First-principles data

1. Ga8Ge2As8H9Cl8F [P3m1]: r2SCAN+rVV10 unit cell volume 756.0 Å³, number of formula units Z 1
2. InGaAs2 [I-42d]: DFT-HSE06 unit cell volume 408.5 Å³, number of formula units Z 4
3. orthorhombic InS: PET-MAD-S 1.6 (machine-learned potential) unit cell volume (Z = 4) 197.9 Å³
4. MgSnF₆ [R3̄]: r2SCAN+rVV10 unit cell volume (hexagonal axes, Z = 3) 304.5 Å³
5. Ba₅Mg₄Zn₄ [I4/m]: DFT-r2SCAN unit cell volume (26 atoms) 845.0 Å³
6. PdAuSb₂ [P3̄m1]: DFT-r2SCAN unit cell volume 89.08 Å³, number of formula units Z 1, volume per atom 22.27 Å³
7. Na3Fe2RhAs3 [Pmmn]: DFT-r2SCAN unit cell volume 336.2 Å³, number of atoms in the cell 18, volume per atom 18.68 Å³
8. Be₂SiS₄ [I4̄2m]: DFT-r2SCAN unit cell volume 239.3 Å³, number of atoms in the cell 14